{"formula": "CoPtF6", "sg": "R-3", "case": "(01-12) surface, ending in F over 2 F", "xc": "r2SCAN+U", "empty surface state depth below EC [eV]": 0.18, "average surface stress (fxx + fyy)/2 (positive in tension) [N/m]": 0.5}
{"formula": "BaLa₂O₅Zn", "sg": "I4/mcm", "case": "(102) face, terminated by La over O", "xc": "r2SCAN", "empty surface state depth below EC [eV]": 0.33, "average surface stress (fxx + fyy)/2 (positive in tension) [N/m]": 0.4}
{"formula": "La3VO6", "sg": "Cmc21", "case": "(100) surface, ending in half a plane of O over La, half a plane of O and LaVO2", "xc": "r2SCAN+U", "empty surface state depth below EC [eV]": 0.23, "average surface stress (fxx + fyy)/2 (positive in tension) [N/m]": 0.3}
{"formula": "BaCuO₂", "sg": "Cmcm", "case": "(001) face, terminated by BaCuO₂ over BaCuO₂, pattern: 2 of 2 that end so", "xc": "r2SCAN", "empty surface state depth below EC [eV]": 0.25, "average surface stress (fxx + fyy)/2 (positive in tension) [N/m]": 1.4}
{"formula": "CaH₂Mn₂NaO₁₂P₃", "sg": "C2/c", "case": "(010) face, terminated by Na over a half layer of H₄O₄ and 2 O", "xc": "r2SCAN+U", "empty surface state depth below EC [eV]": 0.36, "average surface stress (fxx + fyy)/2 (positive in tension) [N/m]": 1.3}
{"formula": "wurtsalt N₂ZnZr", "case": "(112̄0) face, terminated by N2ZnZr over N2ZnZr", "xc": "r2SCAN", "empty surface state depth below EC [eV]": 0.13, "average surface stress (fxx + fyy)/2 (positive in tension) [N/m]": 0.3}
{"formula": "Ca3GeO", "sg": "Pnma", "case": "(001) surface, ending in 2 Ca over Ca", "xc": "r2SCAN", "remark": "The ionisation energy lies outside the usual range, so it may be wrong", "empty surface state depth below EC [eV]": 0.28, "average surface stress (fxx + fyy)/2 (positive in tension) [N/m]": 0.7}
{"formula": "CoAuS2", "sg": "R-3m", "case": "(11-20) surface, ending in CoAuS2 over CoAuS2", "xc": "r2SCAN", "empty surface state depth below EC [eV]": 0.22, "average surface stress (fxx + fyy)/2 (positive in tension) [N/m]": 0.5}
{"formula": "güggenite (Cu₂MgO₃)", "case": "(100) face, terminated by Cu₂MgO₃ over Cu₂MgO₃", "xc": "r2SCAN", "empty surface state depth below EC [eV]": 0.54, "average surface stress (fxx + fyy)/2 (positive in tension) [N/m]": 1.9}
{"formula": "tetragonal Ruddlesden-Popper Sr3Hf2O7", "sg": "I4/mmm", "case": "(101) surface, ending in half a plane of Sr over O, Sr and O", "xc": "r2SCAN", "empty surface state depth below EC [eV]": 0.64, "average surface stress (fxx + fyy)/2 (positive in tension) [N/m]": 1.3}
{"formula": "Ge₂N₆Sr₅", "sg": "C2/c", "case": "(111̄) face, terminated by Sr over N", "xc": "r2SCAN", "empty surface state depth below EC [eV]": 0.62, "average surface stress (fxx + fyy)/2 (positive in tension) [N/m]": 0.7}
{"formula": "BaLa₂NiO₅", "sg": "Immm", "case": "(011) face, terminated by a half layer of Ba over O", "xc": "r2SCAN+U", "empty surface state depth below EC [eV]": 0.25, "average surface stress (fxx + fyy)/2 (positive in tension) [N/m]": 0.4}
{"formula": "FOY", "sg": "Pnma", "case": "(101) face, terminated by F (out of YF) over Y (out of YF) and O", "xc": "r2SCAN", "empty surface state depth below EC [eV]": 0.63, "average surface stress (fxx + fyy)/2 (positive in tension) [N/m]": 1.0}
{"formula": "Ni₅O₈", "sg": "C2/m", "case": "(110) face, terminated by O over O and Ni", "xc": "r2SCAN+U", "empty surface state depth below EC [eV]": 0.73, "average surface stress (fxx + fyy)/2 (positive in tension) [N/m]": 1.1}